Computed values

Within DFT-PBEsol, InSSc2 in R-3m (+3% [1-100] uniaxial strain) is found to have a mean density of states in a window of roughly ±0.2 eV centred on E_F of 0.498 states/eV per atom, a mean Fermi speed of 3.946 10⁵ m/s, a strain energy per atom of 5.399 meV atom⁻¹ and a uniaxial stress σ (positive in tension) of 2.764 GPa.

Na2LiTlBr4 in Cmcm was studied in DFT-HSE06, where its computed minimum direct energy gap equals 5.02 eV, its computed band gap including spin-orbit coupling equals 4.55 eV and its computed minimum vertical band gap in the presence of SOC equals 4.67 eV.